Computed values

[r²SCAN with HSE06 band edges] tetragonal K3(SeO4)F (No. 140), antisite F on the O sublattice (F_O): E_ZPL (hole capture, initial charge -1) = 3.16 eV, Franck–Condon relaxation energy on hole trapping by the -1 charge state = 1.40 eV, average phonon energy for hole capture in charge state -1 = 44 meV, lower bound on the Huang–Rhys factor S for hole capture in charge state -1 = 32.0, classical hole capture barrier from the configuration coordinate diagram (initial charge -1) = 0.55 eV, emission maximum assuming radiative hole capture by a center of charge -1 = 1.76 eV
[DD-RSH-CAM] 2H-molybdenum disulfide (No. 194), K incorporated on the Mo sublattice (K_Mo): zero-phonon line for electron capture in charge state -1 = 0.79 eV, dFC (electron capture, initial charge state -1) = 0.18 eV, average vibrational quantum for electron capture by a centre of charge -1 = 22 meV, lower limit of the Huang-Rhys parameter for electron capture at q = -1 = 7.9, classical barrier for nonradiative electron capture in the -1 charge state = 0.53 eV, peak photon energy emitted if electron capture by the -1 charge state is radiative = 0.61 eV
[r²SCAN with HSE06 band edges] monoclinic Ca4Al2Si2O11 (No. 5), antisite Al on the Si sublattice (Al_Si) (remark: further charges may be stable): zero-phonon line for electron capture in charge state 0 = 5.48 eV, dFC (electron capture, initial charge state 0) = 1.32 eV, average vibrational quantum for electron capture by a centre of charge 0 = 67 meV, lower limit of the Huang-Rhys parameter for electron capture at q = 0 = 19.6, classical barrier for nonradiative electron capture in the 0 charge state = 3.29 eV, peak photon energy emitted if electron capture by the 0 charge state is radiative = 4.16 eV
[r²SCAN with HSE06 band edges] orthorhombic SrVO2(SeO3)F (No. 61), Mo incorporated on the vanadium sublattice (Mo_V): E_ZPL (hole capture, initial charge 0) = 2.89 eV, Franck–Condon relaxation energy on hole trapping by the 0 charge state = 1.14 eV, average phonon energy for hole capture in charge state 0 = 67 meV, lower bound on the Huang–Rhys factor S for hole capture in charge state 0 = 16.9, classical hole capture barrier from the configuration coordinate diagram (initial charge 0) = 0.67 eV, emission maximum assuming radiative hole capture by a center of charge 0 = 1.75 eV
[r²SCAN+rVV10 with HSE06 band edges] monoclinic Ag2Al2Te3Se (No. 5), Si incorporated on the Al sublattice (Si_Al) (remark: further charges may be stable): E_ZPL (hole capture, initial charge -1) = 1.46 eV, Franck–Condon relaxation energy on hole trapping by the -1 charge state = 0.67 eV, emission maximum assuming radiative hole capture by a center of charge -1 = 0.80 eV, emission FWHM at 300 K for hole capture in charge state -1 = 0.44 eV
[r²SCAN+rVV10 with HSE06 band edges] rhombohedral MgGa2Se2S2 (No. 166), vacancy on the Mg sublattice (V_Mg): zero-phonon line for electron capture in charge state -1 = 1.13 eV, dFC (electron capture, initial charge state -1) = 0.36 eV, average vibrational quantum for electron capture by a centre of charge -1 = 34 meV, lower limit of the Huang-Rhys parameter for electron capture at q = -1 = 10.8, classical barrier for nonradiative electron capture in the -1 charge state = 0.41 eV, peak photon energy emitted if electron capture by the -1 charge state is radiative = 0.77 eV
[r²SCAN with HSE06 band edges] vysotskite (palladium sulfide), Pd interstitial (Pd_i) (remark: further charges may be stable): zero-phonon line for electron capture in charge state +3 = 0.55 eV, dFC (electron capture, initial charge state +3) = 0.26 eV, peak photon energy emitted if electron capture by the +3 charge state is radiative = 0.29 eV, emission FWHM at 300 K for electron capture in charge state +3 = 0.28 eV
[HSE06 hybrid DFT] tetragonal Zr3GeO8 (No. 121), Nb incorporated on the Zr sublattice (Nb_Zr), 2a site at (0, 0, 0): E_ZPL (hole capture, initial charge 0) = 3.17 eV, Franck–Condon relaxation energy on hole trapping by the 0 charge state = 0.85 eV, average phonon energy for hole capture in charge state 0 = 75 meV, lower bound on the Huang–Rhys factor S for hole capture in charge state 0 = 11.4, classical hole capture barrier from the configuration coordinate diagram (initial charge 0) = 1.58 eV, emission maximum assuming radiative hole capture by a center of charge 0 = 2.32 eV
[r²SCAN with HSE06 band edges] RbMoO3(IO3) (Pna21), interstitial Rb (remark: further charges may be stable): E_ZPL (hole capture, initial charge 0) = 2.88 eV, Franck–Condon relaxation energy on hole trapping by the 0 charge state = 0.77 eV, average phonon energy for hole capture in charge state 0 = 78 meV, classical hole capture barrier from the configuration coordinate diagram (initial charge 0) = 1.43 eV, emission maximum assuming radiative hole capture by a center of charge 0 = 2.10 eV, emission FWHM at 300 K for hole capture in charge state 0 = 0.61 eV
[r²SCAN+rVV10 with HSE06 band edges] Mg(NH3)2Cl2 (C2/m), H vacancy, site 8j at 0.19 0.4 0.86 (remark: The perfect crystal gains by a distortion that a defect or a carrier set off in another calculation, so it is probably unstable at 0 K, and these numbers are for the undistorted form): E_ZPL (hole capture, initial charge -1) = 3.26 eV, Franck–Condon relaxation energy on hole trapping by the -1 charge state = 1.16 eV, average phonon energy for hole capture in charge state -1 = 105 meV, classical hole capture barrier from the configuration coordinate diagram (initial charge -1) = 0.96 eV, emission maximum assuming radiative hole capture by a center of charge -1 = 2.11 eV, emission FWHM at 300 K for hole capture in charge state -1 = 0.83 eV
[r²SCAN with HSE06 band edges] Na2MgSi5O12 (P2/c), Tb on Na's site, site 2f at 0.5 0.46 0.25 (remark: further charges may be stable): E_ZPL (hole capture, initial charge 0) = 5.63 eV, Franck–Condon relaxation energy on hole trapping by the 0 charge state = 2.99 eV, average phonon energy for hole capture in charge state 0 = 51 meV, lower bound on the Huang–Rhys factor S for hole capture in charge state 0 = 58.5, classical hole capture barrier from the configuration coordinate diagram (initial charge 0) = 0.58 eV, emission maximum assuming radiative hole capture by a center of charge 0 = 2.64 eV
[r²SCAN with HSE06 band edges] Zn2WO4 (C2/c), Zn on W's site (remark: further charges may be stable): E_ZPL (hole capture, initial charge -2) = 1.19 eV, Franck–Condon relaxation energy on hole trapping by the -2 charge state = 0.36 eV, average phonon energy for hole capture in charge state -2 = 39 meV, lower bound on the Huang–Rhys factor S for hole capture in charge state -2 = 9.2, classical hole capture barrier from the configuration coordinate diagram (initial charge -2) = 0.48 eV, emission maximum assuming radiative hole capture by a center of charge -2 = 0.83 eV